DFT (r2SCAN) gives Fe2BeSi in Fm-3m (non-spin-polarized) a density of 6.50 g/cc, a cohesive energy per atom of 4.58 eV/atom and a density of states at the Fermi level of 1.061 per eV per atom.
DFT (r2SCAN) gives Sr2Zn6Ge3 in P-62m an electronic DOS at the Fermi energy of 0.19 per eV per atom.
hybrid DFT (HSE06) predicts that Cd5MnBr12 in C2/m has a largest absolute integrated magnetization in any Mn atomic sphere of 4.58 μ_B.
DFT (r2SCAN) predicts that Zn3MnS4 in P3m1 (remark: without LO-TO splitting) has an ω_max(Γ) of 341 cm^-1.
DFT (r2SCAN) gives Mg2AlSbO6 in R3 a ΔH_f of -2.59 eV/atom.
r²SCAN+U predicts that orthorhombic VPO4 in Cmcm (temp. 300 K) has a 100 × F_cubic/F_harmonic at classical thermal displacements of 13, a % of heat-carrying phonon scattering from 4ph processes of 3 and a percentage contribution of tunneling to thermal conductivity of 1.
r²SCAN+rVV10 gives Y8SiTe4S3 in R-3m a ΔH_f of -1.81 eV/atom.
DFT (r2SCAN) gives Y2Cu2Ge3 in Cmcm a stiffness matrix element C11 of 184 GPa, a stiffness matrix element C12 of 48.4 GPa, a stiffness matrix element C13 of 72.9 GPa, a stiffness matrix element C22 of 202 GPa, a stiffness matrix element C23 of 54.0 GPa and a stiffness matrix element C33 of 179 GPa.
r²SCAN+rVV10 predicts that C6H3Cl3O in P21/c has an electric field gradient V_zz at O of 15.5 ×10²¹ V/m², an O-site field-gradient asymmetry parameter of 0.77, a modulus of the oxygen nuclear quadrupole coupling e²Qq/h of 9.59 MHz and a maximum oxygen nuclear quadrupole resonance (NQR) frequency of 2.64 MHz.
r²SCAN+rVV10 predicts that C18H32O22Y2 in P-1 has an Y 4d electron count per atom (filled states) of 1.1, a centroid of the occupied Y 4d PDOS (E_VBM = 0) of -3.86 eV, a H 1s electron count per atom (filled states) of 0.5, a centroid of the occupied H 1s PDOS (E_VBM = 0) of -6.15 eV, a C 2p electron count per atom (filled states) of 2.5 and a centroid of the occupied C 2p PDOS (E_VBM = 0) of -4.79 eV.
DFT (r2SCAN) predicts that Sc2(SeO3)2(SeO4) in P21/c has a m*_h,b of 2.8 m₀, a hole effective mass at 5 degrees from the crystallographic a direction of 6.8 m₀ and a hole effective mass at 5° from the c* axis of 39 m₀.
DFT-PBEsol predicts that CdZn3TeSe3 in Pm has a cell volume per atom of 25.0 Å3/atom.